Compound; Symmetry; Method; Result
ordered InP0.25As0.25Sb0.5; No. 115; SevenNet-l3i5 (machine-learned potential); formation energy -0.16 eV per atom
In3PtPd2Sc3; No. 189; DFT (r2SCAN); states at the Fermi level 0.84 per eV per atom